{"compound": "Al₅RhZr", "space_group": "P4/mmm, #123", "method": "SOGGA", "ΔHf [eV per atom]": -0.61}
{"compound": "ReW₅TaS₂₂", "space_group": "P1, #1", "method": "HSE06+D3", "ΔHf [eV per atom]": -0.64}
{"compound": "Na₃YC₃O₉", "space_group": "Ama2, #40", "method": "r²SCAN", "E(VB) − E(VB−1) [eV]": 0.15}
{"compound": "Zn₃Se₂Te", "space_group": "P31m, #157", "method": "GGA-PBEsol", "theoretical VBM–CBM gap [eV]": 0.85}
{"compound": "Nd2Si2O7", "space_group": "P21/c", "method": "r²SCAN", "E(VB) − E(VB−1) [eV]": 0.00}
{"compound": "amorphous Hf67Si26Al7 oxynitride with 18% N", "method": "r2SCAN with HSE06's shift", "remark": "a learned potential made the glass", "theoretical optical gap E_opt from Tauc extrapolation [eV]": 4.454, "optical constant n at 633 nm": 2.046}
{"compound": "In₂BiTe₄", "space_group": "P4/nnc, #126", "method": "r2SCAN+rVV10 shifted to the HSE06 gap", "static refractive index n(0)": 3.27, "ε∞": 10.7, "real refractive index (589 nm)": 4.16, "birefringence Δn at long wavelengths": 0.165, "birefringence at 589 nm": 0.413, "threshold energy for direct absorption of 1 per micrometer [eV]": 1.79}
{"compound": "PaNaBr₄", "space_group": "C2/m, #12", "method": "r2SCAN+rVV10 shifted to the HSE06 gap", "real part of the refractive index for E ∥ b at 589 nm": 1.44, "refractive index n at 52° from [100] (λ = 589 nm)": 1.95, "index of refraction at 589 nm for light polarized 25° from the c-axis": 1.99}
{"compound": "Zr₇Cs₂CCl₁₈", "space_group": "R3̄, #148", "method": "HSE", "maximum absolute local magnetic moment on Zr (atomic-sphere integration) [Bohr magnetons]": 0.57}
{"compound": "InCa₂NaCl₈", "space_group": "P2/m, #10", "method": "r2SCAN+rVV10", "zz component of the Na electric-field-gradient tensor in its principal axis system [×10²¹ V/m²]": -0.65, "(Vxx − Vyy)/Vzz at the Na site": 0.98, "magnitude of the Na quadrupole coupling constant [MHz]": 1.64, "position of the highest-frequency peak in the sodium NQR spectrum [MHz]": 0.944, "zz component of the Ca electric-field-gradient tensor in its principal axis system [×10²¹ V/m²]": -0.97, "(Vxx − Vyy)/Vzz at the Ca site": 0.99}
{"compound": "Pd2AuBi", "space_group": "P4/mmm", "method": "r²SCAN", "number of electrons in occupied 6p states per Bi atom": 3.0, "barycentre of the filled part of the Bi 6p band referenced to the Fermi energy [eV]": -4.06}
{"compound": "RbTiO(PO4)", "space_group": "Pna21", "system": "Nb on Ti's site, site 4a at 0.13 0.5 0.57", "method": "r2SCAN with HSE06 band edges", "(0/+) thermodynamic transition level above the valence band edge [eV]": 3.98, "(0/+) thermodynamic transition level below the conduction band edge [eV]": 0.81}
{"compound": "GaFe₂Y₆", "space_group": "Immm, #71", "method": "r²SCAN", "number of electrons in occupied 4d states per Y atom": 2.1, "barycentre of the filled part of the Y 4d band referenced to the Fermi energy [eV]": -1.35, "number of electrons in occupied 3d states per Fe atom": 6.8, "barycentre of the filled part of the Fe 3d band referenced to the Fermi energy [eV]": -2.18, "number of electrons in occupied 4s states per Ga atom": 1.2, "barycentre of the filled part of the Ga 4s band referenced to the Fermi energy [eV]": -6.10}
{"compound": "IrLaBa₃O₆", "space_group": "R3̄c, #167", "system": "(011̄2)-oriented surface, half a plane of BaLa termination above O, from the bulk band edges", "method": "HSE", "remark": "The ionisation energy lies outside the usual range, so it may be wrong", "surface electron affinity (EA) [eV]": -1.41}
{"compound": "Ag₂Rh₂La₃Si₄", "space_group": "Immm, #71", "method": "r²SCAN", "bulk modulus B0 [GPa]": 107}
{"compound": "Ta2MoOs", "space_group": "F-43m", "method": "r²SCAN", "V/N [Å³/atom]": 16.2}
{"compound": "Ba2PtZn6Al", "space_group": "R-3m", "method": "r²SCAN", "NN Pt–Zn separation [angstrom]": 2.46, "NN Zn–Al separation [angstrom]": 2.60, "NN Ba–Zn separation [angstrom]": 3.46}
{"compound": "P6/mmm NdGa₂(101̄2)/P4/nmm BaHCl(001) interface", "method": "r2SCAN+rVV10 with HSE06 band edges", "remark": "this method failed a lab check: a barrier's change between two metals on one substrate; 4f levels left out", "barrier height ΦBn [eV]": 1.25, "barrier height ΦBp [eV]": 3.18}
{"compound": "Au₃Cr", "space_group": "Pm3̄m, #221", "method": "r²SCAN", "remark": "not the ground state", "ρ [g/cc]": 15.56, "mean nearest-neighbor separation [angstrom]": 2.895, "lattice constant a [angstrom]": 4.094, "mean distance d_avg of the 12 nearest atoms from the Au site [angstrom]": 2.895}
{"compound": "CsRbLiInH6", "space_group": "P3m1", "system": "+1.6% biaxial strain in the (0001) plane, other dimensions held", "method": "GGA-PBEsol", "theoretical direct band gap [eV]": 1.543}
{"compound": "Al5NPAs3", "space_group": "R3m", "system": "at 3 GPa", "method": "PET-MAD-S 1.6 (machine-learned potential)", "V/N [Å³/atom]": 19.1}
{"compound": "CrSb₂S₄Br", "space_group": "C2/m, #12", "method": "r2SCAN+rVV10 shifted to the HSE06 gap", "theoretical optical absorption onset relative to Eg [eV]": 0.37, "threshold energy for direct absorption of 10 per micrometer [eV]": 2.36, "direct contribution to the absorption coefficient at 589 nm [per μm]": 3.4, "ideal solar cell efficiency η (thickness L = 0.5 μm, direct absorption) [%]": 20.9}
{"compound": "GeAs", "space_group": "R3̄m, #166", "method": "r2SCAN+rVV10", "out-of-plane distance between a layer's outermost nuclei [angstrom]": 4.67, "relaxation strain of the exfoliated layer [%]": -0.3, "interlayer d-spacing of the bulk [angstrom]": 7.80, "shortest interlayer contact distance d_min [angstrom]": 3.82}
{"compound": "Y2ScAlN4", "space_group": "Pmmm", "method": "HSE", "ρ [g/cc]": 5.092, "mean nearest-neighbor separation [angstrom]": 2.288, "lattice constant a [angstrom]": 3.281, "unit-cell parameter b [angstrom]": 4.643, "c-axis lattice parameter [angstrom]": 6.546, "mean distance d_avg of the 6 nearest atoms from the Al site [angstrom]": 2.280}